Computed values

| Formula | Symmetry | System | Theory | Remark | Result | observed |
|---|---|---|---|---|---|---|
| GaSrB2O6 | R-3, #148 | -1% biaxial strain in the (0001) plane | DFT-HSE06 | - | calculated VBM–CBM gap 0.00 eV | - |
| PtLa2P2 | P6_3/mmc, #194 | - | DFT-r2SCAN | - | volume 23.8 Å^3/atom | - |
| ordered Rb0.5Li0.5Br | Immm, #71 | at 4.5 GPa | DFT-HSE06 | - | calculated E_g (direct) 5.629 eV | - |
| InCu5Si | P4/mmm, #123 | - | DFT-r2SCAN | - | C11 190 GPa; C12 81.8 GPa; C13 109 GPa; C33 176 GPa; C44 50.5 GPa; C66 30.3 GPa | - |
| antifluorite disodium oxide | - | - | DFT-r2SCAN | - | Fröhlich α (electrons) 1.86; stabilisation energy of the electron polaron 106 meV; effective mass of the electron polaron 0.52 m₀; average longitudinal optical (LO) phonon energy 56 meV | - |
| ZB indium(III) phosphide | - | K_In defect, in the growth that favours it most | r²SCAN+rVV10 with HSE06 band edges | further charges may be stable | defect formation energy with E_F halfway between the VBM and CBM 3.47 eV | - |
| PtIr4Ti5 | P4/mmm, #123 | - | DFT-r2SCAN | - | 3d orbital population per Ti atom (occupied states) 2.8; occupied Ti 3d band center relative to the Fermi level -2.67 eV; 5d orbital population per Ir atom (occupied states) 8.0; occupied Ir 5d band center relative to the Fermi level -3.62 eV; 5d orbital population per Pt atom (occupied states) 8.9; occupied Pt 5d band center relative to the Fermi level -4.16 eV | - |
| K2SH2Se | Pm, #6 | - | r²SCAN shifted to the HSE06 gap | - | zero-frequency electronic refractive index 1.72; clamped-ion dielectric permittivity ε(∞) 2.97; index of refraction at 589 nm 1.77; zero-frequency electronic birefringence Δn(0) 0.017; 589 nm birefringence 0.008; Abbe value 23 | - |
| Ga2AgSr2 | C2/m, #12 | - | DFT-r2SCAN | - | interband contribution to ε_2 at 3 eV 5.7; interband contribution to ε_2 at 5 eV 4.8 | - |
| film of cubic YZn(110) on cubic Ca3SnO(110) | - | - | r²SCAN+rVV10 | this method failed a lab check: work of separation | work of separation per unit area 1.35 J/m² | - |
| ordered Ca2SiSe3.5S0.5 | Pm, #6 | +1.6% biaxial strain in the (100) plane, other dimensions held | DFT-r2SCAN | - | calculated VBM–CBM gap 2.86 eV | - |
| GdScO3 | R-3c | - | DFT-r2SCAN | - | convex hull distance ΔE_hull 76 meV atom⁻¹; crystal binding energy relative to isolated atoms 7.04 eV atom⁻¹; density 6.58 g/cc | GdScO3 (perovskite, Pnma): density 6.638 g/cm³ (from unit-cell volume) |
| ordered Ag2In0.5Ga0.5 | Cmcm, #63 | - | DFT-r2SCAN | - | absolute value of eQV_zz/h at the gallium nucleus 8.91 MHz; highest pure quadrupole resonance frequency of gallium 4.56 MHz | - |
| C3H6NO5PZn | P2_1/c, #14 | - | r²SCAN+rVV10 | - | energy spacing of the two uppermost valence bands 0.00 eV | - |
| Bi2KRb2Cl9 | P321, #150 | - | r²SCAN+rVV10 shifted to the HSE06 gap | - | refractive index at 589 nm (E ⊥ c) 1.92; refractive index along the c axis at 589 nm 1.93 | - |
| In2AuTi | P4/mmm, #123 | - | DFT-PBEsol | - | volume 18.7 Å^3/atom | - |